- Cu1 Dy1 Sn1 in No. 186: v2-sregTM (remark: other calculations of this phase find no net moment) total spin moment 4.88 μB/formula unit
- Ti2FeSi2 in C2/m: r2SCAN+rVV10 total spin moment 0.00 μB/formula unit
- Al1 Cr1 S4 Zn1 in No. 91: r2SCAN total spin moment 0.00 μB/formula unit
- C4 Y8 Zn1 in No. 12: r2SCAN total spin moment 1.19 μB/formula unit
- Cr3 Ge4 Sc2 in No. 14: r2SCAN total spin moment 0.00 μB/formula unit
- Mg4Ag11Be in Cmcm: r2SCAN total spin moment 0.00 μB/formula unit
- B1 Ge1 Ta4 in No. 125: r2SCAN total spin moment 0.00 μB/formula unit
- Br2 Nb1 S2 in No. 12: r2SCAN total spin moment 0.00 μB/formula unit